At the hybrid DFT (HSE06) level, an oxygen self-interstitial (O_i) in α-MoO3 in Pnma shows a transition level above valence band (+2/+1) of 0.15 eV, a transition level below conduction band (+2/+1) of 3.39 eV, a transition level above valence band (+1/0) of 1.84 eV, a transition level below conduction band (+1/0) of 1.70 eV, a transition level above valence band (0/-2) of 3.13 eV and a transition level below conduction band (0/-2) of 0.41 eV.
At the DD-RSH-CAM level, interstitial Ba in BaMg(CO3)2 in R-3c (remark: further charges may be stable) shows a transition level above valence band (+2/+1) of 6.29 eV and a transition level below conduction band (+2/+1) of 2.77 eV.
According to r²SCAN+rVV10 with HSE06 band edges, strontium on the silver site (Sr_Ag) in Ag2CdSiTe4 in I-42m has a transition level above valence band (+1/0) of 1.10 eV and a transition level below conduction band (+1/0) of 0.01 eV.
At the hybrid DFT (HSE06) level, F on S's site in Cu2InAlS4 in I-4 (remark: further charges may be stable) shows a transition level above valence band (+1/-1) of 1.32 eV and a transition level below conduction band (+1/-1) of 0.75 eV.
According to hybrid DFT (HSE06), a niobium self-interstitial (Nb_i) in AgNb3O8 in Ibam (remark: further charges may be stable) has a transition level above valence band (+2/+1) of 2.52 eV and a transition level below conduction band (+2/+1) of 0.51 eV.
According to DFT (r2SCAN), tantalum on the germanium site (Ta_Ge) in amorphous GeO2 (mean over sites) (remark: the same calculation in HSE06 failed its lab check; a learned potential made the glass) has a transition level above valence band (+1/0) of 3.73 eV, a transition level above valence band (0/-1) of 3.06 eV and a transition level above valence band (+1/-1) of 3.40 eV.
At the DD-RSH-CAM level, carbon on the oxygen site (C_O) in Li2O2 in P-62m (site 4h at 1/3 2/3 0.19) (remark: further charges may be stable) shows a transition level above valence band (0/-2) of 4.96 eV and a transition level below conduction band (0/-2) of 2.34 eV.
According to hybrid DFT (HSE06), Sm replacing Ag in silver zinc indium selenide (AgZnInSe3) in #8 (remark: further charges may be stable; 4f levels left out) has a transition level above valence band (+2/+1) of 0.89 eV, a transition level below conduction band (+2/+1) of 0.06 eV, a transition level above valence band (+1/0) of 0.94 eV and a transition level below conduction band (+1/0) of 0.01 eV.